{"compound": "ε1-Cu3Ge", "space_group": "Pmmn", "method": "r2SCAN", "Cu RMS displacement per axis at 0 K [Å]": 0.046, "Ge RMS displacement per axis at 0 K [Å]": 0.041}
{"compound": "diopside (CaMgSi2O6)", "space_group": "C2/c", "method": "r2SCAN", "Ca RMS displacement per axis at 0 K [Å]": 0.048, "Mg RMS displacement per axis at 0 K [Å]": 0.049, "Si RMS displacement per axis at 0 K [Å]": 0.040, "O RMS displacement per axis at 0 K [Å]": 0.054}